DFT results

Crystal & Space group & System & Functional & Remark & Result \\
\hline
Ba₆In₅N(0001) surface & R3̄c, #167 & top layer a half layer of N, then In & DFT (r2SCAN) & - & out-of-plane displacement of outer nitrogen atoms (positive away from the slab centre) -1.13 Å \\
MgGa6Sn & P4/mmm & - & DFT (r2SCAN) & - & zz component of the Mg electric-field-gradient tensor in its principal axis system 0.16 ×10²¹ V/m²; asymmetry parameter of the electric field gradient at Mg 0.00; absolute value of the nuclear quadrupole coupling constant of magnesium 0.754 MHz; maximum magnesium nuclear quadrupole resonance (NQR) frequency 0.226 MHz; zz component of the Sn electric-field-gradient tensor in its principal axis system 8.67 ×10²¹ V/m²; asymmetry parameter of the electric field gradient at Sn 0.00 \\
Pb₂Ac₂O₇ & Fd3̄m, #227 & - & DFT (r2SCAN) & - & E above hull 0.0 meV atom⁻¹; E_coh per atom 5.27 eV atom⁻¹; calculated density 9.22 g/cc; formation energy E_f calculated with spin–orbit coupling (SOC) -2.259 eV atom⁻¹ \\
Ba2PdH2S10O34 & P-1 & - & DFT (r2SCAN) & - & electron effective mass mn* (density of states) 19 m_e; effective conduction band density of states (300 K) 2e+21 cm^-3; CB1–CB2 separation 3.07 eV; mh* (DOS) 18 m_e; effective valence band density of states (300 K) 1.9e+21 cm^-3; VB1–VB2 splitting 0.36 eV \\
Ca₁₆Mg₁₂Ga & Cm, #8 & - & DFT (r2SCAN) & - & mean atoms-in-molecules (AIM) charge on Ca 1.11 e; mean atoms-in-molecules (AIM) charge on Mg -1.26 e; mean atoms-in-molecules (AIM) charge on Ga -2.65 e \\
CaIr2P2 & P3221 & - & HSE06 with spin–orbit coupling & - & σ/τ at zero doping and T = 300 K 6.2e-05 ×10¹⁸ per Ω m s; σ/τ at zero doping and T = 600 K 0.049 ×10¹⁸ per Ω m s; σ/τ at zero doping and T = 900 K 0.54 ×10¹⁸ per Ω m s \\
MgPdRh2O6 & Cmmm & - & DFT (r2SCAN) & - & magnetic moment 0.16 μ_B/atom \\
Ga₃VO₇ & R3m, #160 & n-type conduction & HSE06 with spin–orbit coupling & The electrons are so heavy that they may hop rather than move in bands, which the calculation assumes & thermoelectric power (TEP) at 300 K with doping of 1e+18 per cubic centimetre -837 μV K⁻¹; thermoelectric power (TEP) at 300 K with doping of 1e+19 per cubic centimetre -639 μV K⁻¹; thermoelectric power (TEP) at 300 K with doping of 1e+20 per cubic centimetre -441 μV K⁻¹; thermoelectric power (TEP) at 300 K with doping of 1e+21 per cubic centimetre -243 μV K⁻¹ \\
Sr₅Fe₃F₁₉ & Cc, #9 & - & r2SCAN+U & - & maximum spin moment within an atomic sphere 4.09 Bohr magnetons; average spin splitting in the highest 1 eV of occupied states 0.007 eV; average spin splitting within 1 eV above the conduction band minimum 0.00 eV; min E(other magnetic orders) − min E(altermagnetic orders) 0.0 meV per magnetic atom \\
potassium astatide & Fm3̄m, #225 & - & r2SCAN+rVV10 shifted to the HSE06 gap & - & direct absorption onset at α = 10 μm⁻¹ 4.80 eV; linear absorption coefficient (direct transitions, 589 nm) 0.00 per μm; ideal solar conversion efficiency of a 0.5 micron thick PV cell without phonon-assisted absorption 0.0 % \\
La₂Ir₃Al & R3̄m, #166 & - & DFT (r2SCAN) & - & ε2 at 0.5 eV excluding the intraband (Drude) term 49; ε2 at 0.75 eV excluding the intraband (Drude) term 36; ε2 at 1 eV excluding the intraband (Drude) term 30; ε2 at 1.25 eV excluding the intraband (Drude) term 27; ε2 at 1.5 eV excluding the intraband (Drude) term 27; ε2 at 2 eV excluding the intraband (Drude) term 22 \\
MnCrN₂ & I4̄2d, #122 & - & DFT (r2SCAN) & - & ε2 at 3 eV excluding the intraband (Drude) term 13; ε2 at 5 eV excluding the intraband (Drude) term 6.7 \\
Ca5Co3Si4O16 & P-1 & - & r2SCAN+U & - & absolute difference between majority- and minority-spin VBM energies 0.07 eV; energy separation between the spin-up and spin-down conduction band minima 0.44 eV \\
La₂PdCu₃Zn₄ & P4̄m2, #115 & - & DFT (r2SCAN) & - & La 5d PDOS per atom integrated over occupied states 2.6; occupied La 5d band centre relative to EF -2.26 eV; La 4f PDOS per atom integrated over occupied states 0.2; occupied La 4f band centre relative to EF -1.74 eV; Pd 4d PDOS per atom integrated over occupied states 9.5; occupied Pd 4d band centre relative to EF -3.23 eV \\
Cu2MnGaTe4 & I-42m & - & r2SCAN+rVV10 & - & absolute local spin moment on Mn including SOC 4.19 Bohr magnetons; net spin magnetisation including spin-orbit coupling 4.07 μB per formula unit \\
211 MAX phase Ti₂AlC & - & +4.5% biaxial strain in the (10-10) plane & hybrid DFT (HSE06) & - & atomic volume 14.7 A^3/atom \\
wurtz-stannite Cu₂MgSiS₄ & - & - & GW (G0W0@r2SCAN) & - & quasiparticle renormalization factor Z at the VBM 0.72; quasiparticle residue at the bottom of the conduction band 0.80 \\
CaCu3Fe2Sb2O12 & Pn-3 & - & hybrid DFT (HSE06) & - & calculated E_gap 3.20 eV \\
PmGdO₂I₂ & P4mm, #99 & - & r2SCAN+rVV10 & 4f levels left out & E above hull 2 meV atom⁻¹; calculated density 6.63 g/cc; M_tot (excl. Pm 4f) 0.00 μB per formula unit \\
Al₄NP₂As & Cm, #8 & - & DFT (r2SCAN) & doubtful & average high-frequency dielectric constant 7.736; isotropically averaged refractive index n(λ → ∞) 2.781 \\
Ba₅NbN₄F₂ & Amm2, #38 & C_N (4-fold site), 1 in 16 & DFT (r2SCAN) & - & substitutional energy 2.41 eV \\
BaFe₂Si₂O₇ & P2₁/c, #14 & - & hybrid DFT (HSE06) & - & calculated E_gap 3.33 eV \\
Nb2VWC3 & R3m & neutral Nb vacancy (3-fold site), 28-atom cell, from the pure elements & hybrid DFT (HSE06) & doubtful: it includes the strain energy of another functional's geometry & E_f 3.73 eV \\
lithium zirconium nitride & P3̄m1, #164 & - & Boltzmann equation in the hybrid HSE06 & - & off-diagonal fraction κOD/κL at 300 K from phonon Boltzmann transport at the HSE06 level 2.61 %; ratio of largest to smallest principal lattice thermal conductivity at 300 K from the phonon Boltzmann equation at the HSE06 level 2.03; smallest principal value of the HSE06 BTE lattice thermal conductivity tensor at 300 K 8.36 W m-1 K-1; mean relative phonon linewidth at 300 K (BTE, HSE06) 1.89 %; average lattice thermal conductivity at 300 K (HSE06) 14.1 W m-1 K-1 \\